DFT results

We ran DFT (r2SCAN) on ScRh2Sb2 (Pmmn) and found that its Re(ε) at 633 nm is 1.3 and its ε″(633 nm) is 19.
When Y6Cu2Ag (Immm) is calculated with DFT (r2SCAN), the interband ε2 at 0.5 eV is 73, the interband ε2 at 0.75 eV is 47, the interband ε2 at 1 eV is 34, the interband ε2 at 1.25 eV is 31, the interband ε2 at 1.5 eV is 25 and the interband ε2 at 2 eV is 15.